Calculated properties

compound & space group & case & functional & isomeric shift of Sn referred to CaSnO$_3$ or SnO$_2$ [mm/s] & Sn quadrupole splitting [mm/s] \\
\hline
MgNi2Sn & Fm-3m & 119Sn Mössbauer spectrum & r2SCAN meta-GGA & 1.29 & 0.00 \\